Computed values

orthorhombic Au2Sr3Zn (space group Pnma) | DFT (r2SCAN) | ΔH_f -0.62 eV atom⁻¹
tetragonal FePdPt2 (space group P4/mmm) | hybrid DFT (HSE06) | calculated energy band gap 0.00 eV
orthorhombic Si4Y3Zn4 (space group Immm) | DFT (r2SCAN) | average interband ε₂ between 800 and 2500 nm 20
orthorhombic Mo4TaW (space group Cmmm), -1% biaxial strain in the (010) plane | hybrid DFT (HSE06) | minimum optical phonon frequency ω_min at the Γ point (imaginary modes negative) 145.2 cm-1
orthorhombic Cs2GeP4Zn3 (space group C222) | r²SCAN+rVV10 | electron effective mass for density of states calculations 0.52 m_e | effective density of states in the conduction band at 300 K 9.4e+18 per cm³ | energy separation between the two lowest conduction bands 1.23 eV | m_h 0.62 m_e | hole DOS effective mass 1.5 m_e | effective density of states in the valence band at 300 K 4.5e+19 per cm³
triclinic C12H13B2N (space group P-1) | r²SCAN+rVV10 | hole eff. mass (6° from bc-plane normal) 2.1 m_e | hole effective mass at 5° from [01−1] 5.1 m_e | hole effective mass at 8° from [011] 38 m_e
tetragonal Bi2O12Re3 (space group P4/mmm) | DFT (r2SCAN) | ΔH_f -1.65 eV atom⁻¹
La6Ge2PS3 (space group C2/m) | r²SCAN+rVV10 | G 42.9 GPa | Young's modulus of elasticity 107 GPa | transverse contraction ratio 0.25 | theoretical density 5.53 g/cm³ | B 72.2 GPa | universal elastic anisotropy (A_U) 0.97
triclinic As2CaS4 (space group P1) | r²SCAN+rVV10 and r²SCAN (remark: signs depend on the cell's orientation) | piezoelectric constant d21 -1.9 pC/N | piezoelectric constant d22 3.4 pC/N | piezoelectric constant d23 0.8 pC/N | piezoelectric constant d24 7.6 pC/N | piezoelectric constant d25 -0.4 pC/N | piezoelectric constant d26 0.0 pC/N
LaRu2Al2B (space group P4/mmm), (101) surface, ending in half a plane of RuB over Al | DFT (r2SCAN) | electron work function 4.11 eV
hexagonal O11SrV6 (space group P63/mmc) | DFT (r2SCAN) | ΔH_f -2.78 eV atom⁻¹
RbTl2UCl6 (space group R3) | r²SCAN+U | closest U–Cl contact distance 2.77 angstrom | closest Tl–Cl contact distance 3.17 angstrom | closest Rb–Cl contact distance 3.21 angstrom